At the r2SCAN+rVV10 level, C8H22I6N2Pb [P21/c] shows a mean atoms-in-molecules (AIM) charge on N of -1.12 e, a mean atoms-in-molecules (AIM) charge on H of 0.16 e, a mean atoms-in-molecules (AIM) charge on Pb of 1.00 e, a mean atoms-in-molecules (AIM) charge on C of 0.04 e and a mean atoms-in-molecules (AIM) charge on I of -0.42 e.
At the an optimally tuned hybrid (PBE-based, with a spin-orbit correction) level, ZrO2 [Pca21] shows a calculated lowest direct band gap minus fundamental band gap from the optimally tuned hybrid of 0.14 eV.
At the r2SCAN level, Nb3W3Mo2 [Cmm2] shows an average volume per atom of 16.5 Å^3/atom.
According to r2SCAN, a (10-11)-oriented surface of In2Ti5N3 [R-3m] (terminated by In over Ti, Ti, N, N and Ti) has an electron work function of 3.82 eV.
According to r2SCAN, Ti2Pd2Cu2InAl [P-4m2] has a λ at the reflectance dip of 520 nm and a dip reflectivity R_dip of 39 %.
At the r2SCAN level, Cu2ZnSnSeS3 [P1] (at T = 300 K) shows a cubic anharmonic force as a percentage of the harmonic force at classical thermal displacements of 22, a four-phonon scattering as a percentage of all scattering of heat-carrying phonons of 16 and a Wigner coherence term as a percentage of total κL of 1.
According to r2SCAN+U, ZnGa2VO6 [C2/c] has a magnetic polarization J of 0.10 T.
According to r2SCAN+rVV10, non-crystalline germanium-arsenic-selenium-sulfur (17 at.% Ge, 22 at.% As, 24 at.% Se and 37 at.% S) (remark: a learned potential made the glass) has a density of 3.491 g/cm³, a Young's modulus E of 15.6 GPa, a CN_avg of 2.56, a bond length (mean) of 2.323 Å and a ΔE_form of -0.159 eV per atom.
According to r2SCAN, La2Zn2Si3 [Cmcm] has an imaginary dielectric function ε2 (interband only) at 3 eV of 16 and an imaginary dielectric function ε2 (interband only) at 5 eV of 7.4.
According to r2SCAN+rVV10, Ba2SnTe3 [C2/m] has a magnetic moment per atom of 0.00 Bohr magnetons per atom.
According to HSE06+D3(BJ), GaAlTeS2 [Cmc21] has a harmonic mean of the directional hole effective masses of 0.366 m_e and a highest phonon frequency at q = 0 for the cell used in the calculation of 382.5 cm^-1.
At the r2SCAN level, Gd2Ge2O7 [P41212] shows an average second-order on-site IFC of Gd atoms of 231 N/m, an average second-order on-site IFC of Ge atoms of 569 N/m and an average second-order on-site IFC of O atoms of 242 N/m.
At the r2SCAN level, CaF2-type PtGa2 shows a density of 10.62 g/cm³, a formation energy ΔEcp relative to the most competing phases of -44 meV/atom, an E_coh of 4.41 eV per atom and a DOS at EF of 0.36 per eV per atom.
According to r2SCAN, KPdF6 [R-3m] has a number of electrons in occupied 3p states per K atom of 6.0, a normalized first moment of the occupied K 3p projected density of states about EF of -9.49 eV, a number of electrons in occupied 4d states per Pd atom of 7.3, a normalized first moment of the occupied Pd 4d projected density of states about EF of -4.32 eV, a number of electrons in occupied 2p states per F atom of 5.5 and a normalized first moment of the occupied F 2p projected density of states about EF of -2.30 eV.
According to r2SCAN, with independent particles, Sc3Sb2Se [Immm] has a k (film, λ = 365 nm) of 2.08 and a thin-film refractive index (n) at λ = 365 nm of 2.65.
At the r2SCAN+rVV10 with HSE06 band edges level, the TaSe3(10-1)/Ge4As2Te7(0001) contact (remark: this method failed a lab check: a barrier's change between two metals on one substrate) shows a p-SBH of -0.192 eV.
According to r2SCAN, Ge3Si3C2 [Pmm2] (-3.6% uniaxial strain along [001]) has a strong optical absorption onset E_onset at 10 μm⁻¹ of 2.214 eV, a R at 589 nm of 34.80 %, a refractive index n (λ = 589 nm) of 3.833, an extinction coefficient at 589 nm of 0.399, a refractive index n (λ = 193 nm) of 1.502 and an extinction coefficient at 193 nm of 3.132.
According to r2SCAN+U, LaCrO3 [Pm-3m] has a NN Cr–O separation of 1.94 Å and a NN La–O separation of 2.74 Å.
At the r2SCAN+rVV10 level, a (100)-oriented surface of C3H12Li2N6O7S [C2/c] (terminated by H over HON, from the bulk band edges) shows a surface electron affinity of 0.25 eV.
At the r2SCAN level, Sc3SbPO [P21/m] shows a bare intraband plasma frequency ħω_p of 2.20 eV, a smallest principal value of unscreened ħω_p of 1.64 eV, an energy of the lowest plasmon mode of 15.56 eV, a solar-weighted absorptance of an optically thick sample of 64 %, a visible light transmittance of a 10 nm film of 40 % and a hyperbolic bandwidth of 0.00 eV.
At the HSE06+D3 level, CuHgTe2 [I-42d] shows an average volume per atom of 27.9 Å^3/atom.
At the r2SCAN with HSE06 band edges level, a missing O atom in BaZn(BO3)F [P-6] (at the chemical potential limit most favorable to the defect) (remark: further charges may be stable) shows an energy of defect formation with the Fermi level at the gap centre of 1.86 eV.
At the r2SCAN level, SrAu2 [Imma] shows a compression modulus of 58 GPa.
At the r2SCAN+D3(BJ) level, I2Br [C2] (uniaxial strain ∥ [010]: +2%) shows a maximum distance from Br to its first-shell neighbors of 2.763 Å.